We ran DFT-PBE on BaMg2Cu2 (I4/mmm) and found that its density is 4.34 g/cm^3, its cohesion energy is 2.44 eV per atom and its N(EF) is 0.55 per eV per atom.